[r2SCAN+D4] MgZnO2 in R3m, at 4 GPa: lowest optical phonon at the zone centre (negative if imaginary) = 115.7 cm⁻¹, mean electronic relative permittivity = 3.443, long-wavelength refractive index (mean over directions) = 1.855, birefringence (extraordinary less ordinary index) = -0.029
[r2SCAN+U+rVV10] RbCrVI6 in P312: nearest neighbours (Cr–I) = 2.76 Å, nearest neighbours (V–I) = 2.84 Å, nearest neighbours (Rb–I) = 3.58 Å
[r2SCAN+rVV10] tetragonal Rb2PbI2Br2 in No. 139: formation energy = -1.4 eV per atom
[r2SCAN] tetragonal Ca2Rh3PdGa4 in No. 115: states at the Fermi level = 0.38 per eV per atom
[r2SCAN] tetragonal CaHf2Ir3 in No. 123: hydrostatic bulk modulus = 143 GPa
[r2SCAN] triclinic Cs2Li2SiO4 in No. 2: electron effective mass = 0.55 electron masses
[r2SCAN + SOC] monoclinic TlH5P2O8 in No. 15, conduction electrons: Seebeck coefficient at 600 K (doping 1e+18 per cm³) = -725 μV/K, Seebeck coefficient at 600 K (doping 1e+19 per cm³) = -526 μV/K, Seebeck coefficient at 600 K (doping 1e+20 per cm³) = -329 μV/K, Seebeck coefficient at 600 K (doping 1e+21 per cm³) = -138 μV/K
[r2SCAN+rVV10] rhombohedral GeSe in No. 166, at 300 K: median free path (heat carriers) = 35 nm, median speed (heat carriers) = 2.0 km/s, median lifetime (heat carriers) = 16 ps
[HSE06 + SOC] Si0.4375Ge0.5625/Si0.875Sn0.125 on Ge(001): theoretical first layer's gap = 0.699 eV
[r2SCAN] monoclinic Sc6SnP2Se3 in No. 12: permittivity at 633 nm (ε1) = 3.6, permittivity at 633 nm (ε2) = 11
[r2SCAN] rhombohedral Sc2Fe3Co in No. 166: field gradient Vzz (Sc) = -0.62 ×10²¹ V/m², field gradient's asymmetry (Sc) = 0.00, quadrupole coupling size (Sc) = 3.32 MHz, highest NQR line (Sc) = 0.711 MHz, field gradient Vzz (Fe) = -6.32 ×10²¹ V/m², field gradient's asymmetry (Fe) = 0.20
[r2SCAN with HSE06 band edges] BaMg(CO3)2 in R-3, Li on Mg's site (remark: further charges may be stable): unpaired electrons (charge 0) = 1, unpaired electrons (charge -1) = 0.00
[r2SCAN] BaAs2O6 in P-31m: mean on site force constant (Ba) = 97 N/m, mean on site force constant (As) = 581 N/m, mean on site force constant (O) = 267 N/m
[r2SCAN] rhombohedral NaBi2SbO6 in No. 146, Mössbauer hyperfine parameters of 121Sb: isomer shift against InSb (Sb) = 7.63 mm/s, quadrupole coupling (Sb) = -0.77 mm/s, field gradient Vzz (Sb) = 1.76 ×10²¹ V/m², field gradient's asymmetry (Sb) = 0.00
[r2SCAN] tetragonal Fe4Zn in No. 87: formation energy = 0.0 eV per atom
[r2SCAN + SOC] trigonal SrIr2O6 in No. 162: orbital moments (spins along [210], Ir) = 0.137 μB
[HISS] Zr5Ta in P-62m: lowest optical phonon at the zone centre (negative if imaginary) = 100.1 cm⁻¹
[r2SCAN+rVV10] triclinic C18H12Fe2O7S in No. 2: electrons per atom (filled shells, Fe 3d) = 6.8, band centre from the valence band top (filled shells, Fe 3d) = -1.88 eV, electrons per atom (filled shells, H 1s) = 0.7, band centre from the valence band top (filled shells, H 1s) = -5.86 eV, electrons per atom (filled shells, C 2p) = 2.6, band centre from the valence band top (filled shells, C 2p) = -5.33 eV
[r2SCAN+rVV10] Fm-3m LiI(100) on R-3m RbLaSe2(10-11): work of separation = 0.40 J/m², shortest distance across = 2.43 Å, interface dipole = 0.44 eV
[r2SCAN+rVV10] rhombohedral W3Te4 in No. 148: elastic constant (C15) = -8.3 GPa
[r2SCAN] tetragonal TaPtAl in No. 107: volume = 15 Å³ per atom
[r2SCAN+U] tetragonal Li2CaCrO4 in No. 121: energy above hull = 40 meV/atom, density = 3.27 g/cm³
[r2SCAN+rVV10] moncheite (PtTe2), at 300 K (remark: metallic, and in good metals electrons carry most of the heat; the lattice part leaves out scattering by electrons, so may be too high): electronic thermal conductivity by Wiedemann Franz at 300 K (r2SCAN) = 22 W/(m K), lattice thermal conductivity (a) = 18 W/(m K), lattice thermal conductivity (b) = 18 W/(m K), lattice thermal conductivity (c) = 3.4 W/(m K)
[PBEsol+DMFT] RuCu2 in Cmcm: largest lasting moment of a d shell in the paramagnet = 0.330 μB, largest instantaneous moment of a d shell = 1.557 μB, mass enhancement of the quasiparticles = 1.281